Computed values

Compound, Space group, Theory, Remark, Enthalpy of formation [eV atom⁻¹]
monoclinic Sr2Cu2Cr2TeS5, Pm, SCAN+rVV10, doubtful: it includes the strain energy of another functional's geometry, -1.21
hexagonal Hf2GaN, P63/mmc, r²SCAN, -, -1.22
trigonal FeIr2, P-3m1, r²SCAN, -, -0.05
La2Bi2In2O, I4/mmm, r²SCAN, -, -0.76
orthorhombic CaPbO3, Pnma, r²SCAN, -, -1.95
monoclinic LaVO4, P21/c, r²SCAN+D3(BJ)-ATM, -, -3.29
WB4, P63/mmc, SCAN, -, -0.18
hexagonal YAuO2, P63/mmc, r²SCAN, -, -2.45